Simulation summary

1. orthorhombic BeTiO<sub>3</sub> (Amm2, orthorhombic): r²SCAN density 2.97 g cm⁻³, decomposition energy (negative if stable) 103 meV per atom, cohesive energy of the solid 6.48 eV/atom
2. TlZr3N (Pm-3m, No. 221): r²SCAN+rVV10 density 8.98 g cm⁻³, decomposition energy (negative if stable) 120 meV per atom, cohesive energy of the solid 5.91 eV/atom, density of states at the Fermi level 0.83 per eV per atom
3. monoclinic Hg<sub>4</sub>CdO<sub>5</sub> (C2, monoclinic): r²SCAN+rVV10 density 10.46 g cm⁻³, decomposition energy (negative if stable) 24 meV per atom, cohesive energy of the solid 2.46 eV/atom
4. Hf2CoRhAs2 (R3m): r²SCAN density 10.74 g cm⁻³, cohesive energy of the solid 5.70 eV/atom
5. cubic OsPtBe<sub>2</sub> (Fm-3m, cubic): r²SCAN density 15.18 g cm⁻³, decomposition energy (negative if stable) 158 meV per atom, cohesive energy of the solid 5.71 eV/atom, density of states at the Fermi level 0.65 per eV per atom
6. monoclinic LiNiF<sub>4</sub> (C2, monoclinic): r²SCAN+U density 3.77 g cm⁻³, decomposition energy (negative if stable) 28 meV per atom
7. cubic Cs<sub>3</sub>TaTe<sub>4</sub> (I-43m, cubic): r²SCAN+rVV10 density 4.84 g cm⁻³, decomposition energy (negative if stable) 62 meV per atom, cohesive energy of the solid 3.57 eV/atom
8. rhombohedral LiCaCl<sub>3</sub> (R3c, rhombohedral): r²SCAN+rVV10 density 2.23 g cm⁻³, decomposition energy (negative if stable) 20 meV per atom, cohesive energy of the solid 4.07 eV/atom